We ran PET-OMAD-S (machine-learned potential) on NbIrGe (Pnma) and found that its unit cell volume (Z = 4) is 184.3 Å³. We ran r2SCAN+rVV10 on RaAg2Hg2S4 (I4/mcm) and found that its unit cell volume is 1038 Å³ and its number of formula units Z is 4. When cubic vanadium nitride is calculated with GGA-PBEsol, the unit cell volume (Z = 4) is 67.58 Å³ and the volume per atom is 8.447 Å³. We ran HSE06 hybrid DFT on LaCu2Ga3 (P6/mmm) and found that its unit cell volume (Z = 1) is 105.9 Å³. When SnSiC2 (P3m1) is calculated with DFT-LDA, the unit cell volume is 100.9 Å³ and the number of atoms in the cell is 8. We ran PET-OMAD-S (machine-learned potential) on Na2TeCl4Br2 (I4/mmm) and found that its unit cell volume is 516.0 Å³ and its number of atoms in the cell is 18. When Tl2MgCoF6 (thallium magnesium cobalt fluoride) (Fm-3m) is calculated with r2SCAN+U, the unit cell volume is 554.4 Å³ and the number of atoms in the cell is 40. We ran r2SCAN+SOC on the Hf-Zr-Pt-Au compound Hf2Zr2Pt3Au (I4mm) and found that its unit cell volume is 304.1 Å³ and its number of atoms in the cell is 16. When lithium iron(III) oxide (R-3m) is calculated with MACE-MPA-0 (machine-learned potential), the unit cell volume (hexagonal axes) is 117.5 Å³, the number of atoms in the cell is 12 and the volume per atom is 9.796 Å³. We ran MACE-MPA-0 (machine-learned potential) on In2Al4Sb3As3 (Cm) and found that its unit cell volume (24 atoms) is 677.3 Å³. When Ca2IrO3 (calcium iridium oxide) (Immm) is calculated with SevenNet-0 (machine-learned potential), the unit cell volume (12 atoms) is 164.0 Å³. When Zr5C4N (Immm) is calculated with GGA-PBEsol, the unit cell volume (Z = 2) is 250.2 Å³ and the volume per atom is 12.51 Å³. When CaLuTeSe (R3m) is calculated with r2SCAN meta-GGA, the unit cell volume (hexagonal axes) is 317.7 Å³ and the number of atoms in the cell is 12. We ran MACE-MPA-0 (machine-learned potential) on the Zr-Mn-Pd compound Zr3MnPd4 (P4/mmm) and found that its unit cell volume (Z = 1) is 140.9 Å³. When SrCaSi (P42/mmc) is calculated with GGA-PBEsol, the unit cell volume (Z = 2) is 197.4 Å³. We ran r2SCAN+rVV10 on LiMg2GaS4 (lithium magnesium gallium sulfide) (I-42m) and found that its unit cell volume (16 atoms) is 339.0 Å³. We ran PET-OMat-S (machine-learned potential) on Ca3Ag3AsP2 (P3) and found that its unit cell volume is 373.6 Å³, its number of formula units Z is 2 and its volume per atom is 20.75 Å³. We ran GGA-PBEsol on Ca3Cu2Zn2P4 (calcium copper zinc phosphide) (P-3m1) and found that its unit cell volume (Z = 1) is 199.2 Å³. When In2WN4 (indium tungsten nitride) (Fd-3m) is calculated with r2SCAN meta-GGA, the unit cell volume (Z = 8) is 718.5 Å³. We ran SevenNet-l3i5 (machine-learned potential) on FeCoNi2B2 (iron cobalt nickel boride) (Fmm2) and found that its unit cell volume is 212.0 Å³ and its number of formula units Z is 4. When the Ca-Mg-Bi compound CaMg3Bi3 (R-3) is calculated with r2SCAN+rVV10, the unit cell volume (hexagonal axes) is 1305 Å³ and the number of atoms in the cell is 42. We ran GGA-PBEsol on BaAlS2F (P4/mmm) and found that its unit cell volume (Z = 1) is 93.60 Å³. When Rb2K2SnBi2 (R-3m) is calculated with r2SCAN meta-GGA, the unit cell volume (hexagonal axes, Z = 3) is 1064 Å³. We ran GGA-PBEsol on Rb2Li2ZrS4 (rubidium lithium zirconium sulfide) (C2) and found that its unit cell volume is 933.7 Å³ and its number of formula units Z is 4.